Ga₂FeTeO₈ (space group No. 65) | r2SCAN+U | enthalpy of formation -1.60 eV/atom
ZnBaAsI (space group No. 166) | PET-OMat-S+D3(BJ) (machine-learned potential) (remark: without LO-TO splitting) | highest phonon wavenumber at q = 0 (without LO–TO splitting) 207 1/cm
Ba₈Si (space group No. 139) | r2SCAN meta-GGA | compression modulus 9 GPa
amorphous zinc tin oxide (Zn₀.₇₁Sn₀.₂₉O₁.₂₉) | r2SCAN+rVV10 (remark: a learned potential made the glass; this method failed its lab check; its conductivities tend to be low) | κ_AF(600 K) 0.914 W/mK
Al₂Cu₃PdTi₂ (space group No. 115) | r2SCAN meta-GGA | G 58.1 GPa | E-modulus 155 GPa | Poisson's ratio ν 0.33 | ρ_calc 6.72 g/cc | bulk modulus 155 GPa | A_U 3.3
scandium monoarsenide (ScAs) (space group No. 194) | r2SCAN meta-GGA | average imaginary part of the interband relative permittivity (800–2500 nm) 12
C14H14N4O4 (space group P-1) | HSE06+BSE | binding energy of the lowest zero-momentum exciton 2.655 eV
La6MgIn (space group P4/mmm) | r2SCAN meta-GGA | shortest La–In bond length 3.50 angstrom | minimum La–La interatomic distance 3.50 angstrom | shortest La–Mg bond length 3.53 angstrom
BeGeAs₂ (space group No. 122), (110) facet | r2SCAN+rVV10 | surface χ (semilocal DFT) 4.32 eV | surface ionisation energy I at the semilocal level 5.20 eV
HfP₄S₁₂ (space group No. 88) | r2SCAN meta-GGA | electron effective mass m* 2.50 mₑ
Rh₂Se₃O₉ (space group No. 176) | r2SCAN meta-GGA | Rh RMS displacement per axis at 298 K 0.082 angstrom | Se RMS displacement per axis at 298 K 0.086 angstrom | O RMS displacement per axis at 298 K 0.107 angstrom
Y4NiS3 (space group P2/c) | r2SCAN meta-GGA | r2SCAN λ⟨ω²⟩ with spin-orbit correction where applied 82 meV² | α²F-weighted log-average phonon energy from r2SCAN, including any correction for SOC 14.0 meV